r2SCAN gives Mn2NiPtN (P4/mmm) a reflectivity for light of wavelength 450 nm of 51 %, a reflectivity for light of wavelength 550 nm of 52 %, a reflectivity for light of wavelength 633 nm of 52 % and a reflectivity for light of wavelength 650 nm of 52 %.
r2SCAN gives NpRu2 (Fd-3m) a reflectivity for light of wavelength 450 nm of 62 %, a reflectivity for light of wavelength 550 nm of 65 %, a reflectivity for light of wavelength 633 nm of 67 % and a reflectivity for light of wavelength 650 nm of 67 %.
r2SCAN predicts that LaCu2Si (R-3m) has a reflectivity for light of wavelength 450 nm of 43 %, a reflectivity for light of wavelength 550 nm of 53 %, a reflectivity for light of wavelength 633 nm of 51 % and a reflectivity for light of wavelength 650 nm of 50 %.
r2SCAN gives Sr3Zn11 (Immm) a reflectivity for light of wavelength 450 nm of 68 %, a reflectivity for light of wavelength 550 nm of 66 %, a reflectivity for light of wavelength 633 nm of 68 % and a reflectivity for light of wavelength 650 nm of 69 %.
r2SCAN predicts that HoNi2P2 (I4/mmm) has a reflectivity for light of wavelength 450 nm of 43 %, a reflectivity for light of wavelength 550 nm of 43 %, a reflectivity for light of wavelength 633 nm of 47 % and a reflectivity for light of wavelength 650 nm of 49 %.
r2SCAN gives PtAu5Zn6 (Immm) a reflectivity for light of wavelength 450 nm of 55 %, a reflectivity for light of wavelength 550 nm of 64 %, a reflectivity for light of wavelength 633 nm of 83 % and a reflectivity for light of wavelength 650 nm of 85 %.
r2SCAN predicts that Ca2Ag3InGe4 (P-4m2) has a reflectivity for light of wavelength 450 nm of 49 %, a reflectivity for light of wavelength 550 nm of 46 %, a reflectivity for light of wavelength 633 nm of 48 % and a reflectivity for light of wavelength 650 nm of 50 %.
r2SCAN predicts that Ti3Rh4Zn (P4/mmm) has a reflectivity for light of wavelength 450 nm of 51 %, a reflectivity for light of wavelength 550 nm of 47 %, a reflectivity for light of wavelength 633 nm of 47 % and a reflectivity for light of wavelength 650 nm of 46 %.
r2SCAN predicts that Ir2B3 (C2/m) has a reflectivity for light of wavelength 450 nm of 43 %, a reflectivity for light of wavelength 550 nm of 45 %, a reflectivity for light of wavelength 633 nm of 47 % and a reflectivity for light of wavelength 650 nm of 47 %.
r2SCAN gives SrNi2Ir3 (P6/mmm) a reflectivity for light of wavelength 450 nm of 72 %, a reflectivity for light of wavelength 550 nm of 67 %, a reflectivity for light of wavelength 633 nm of 65 % and a reflectivity for light of wavelength 650 nm of 65 %.
r2SCAN gives MgZnSn (P63mc) a reflectivity for light of wavelength 450 nm of 70 %, a reflectivity for light of wavelength 550 nm of 71 %, a reflectivity for light of wavelength 633 nm of 67 % and a reflectivity for light of wavelength 650 nm of 65 %.
r2SCAN gives Ba2Mg3Ag (R-3m) a reflectivity for light of wavelength 450 nm of 54 %, a reflectivity for light of wavelength 550 nm of 70 %, a reflectivity for light of wavelength 633 nm of 72 % and a reflectivity for light of wavelength 650 nm of 72 %.